First-principles data

formula & space group & functional & remark & bulk modulus B [GPa] \\
\hline
GaCo4Fe2Si & #166 & DFT (r2SCAN) & - & 222 \\
SrRu2AsP & I4mm & DFT (r2SCAN) & - & 90 \\
Ti4FeMgO10 & #38 & r2SCAN+U & - & 181 \\
Mg2Hg2S3Te & R3m & PET-MAD-S 1.6 (machine-learned potential) & - & 49 \\
Sc6C & #162 & DFT (PBEsol) & - & 60 \\
NiCoSrGe2 & #119 & DFT (r2SCAN) & - & 71 \\
ZrTi2Mg2 & #139 & PET-OMAD-S (machine-learned potential) & doubtful: it relaxed to a cell whose proportions differ from the given one's by over 8% & 63 \\
MnCo & #164 & PET-OMat-S (machine-learned potential) & - & 100 \\
K3Tl3PtO8 & R-3m & DFT (r2SCAN) & - & 80 \\
AlAg2Ca2 & #71 & DFT (r2SCAN) & - & 52 \\
MoLi3O3H3 & #146 & PET-OMAD-S (machine-learned potential) & - & 47 \\
Cd4GeS5 & #139 & PET-MAD-S 1.6 (machine-learned potential) & - & 77 \\
Mg3CrO6 & R3 & DFT (r2SCAN) & - & 135 \\
OsNb2 & #164 & MACE-MPA-0 (machine-learned potential) & - & 274 \\
NiZr3 & #223 & EAM (force field) & - & 104 \\
Bi2FeGd6 & #189 & r2SCAN+rVV10 & - & 58 \\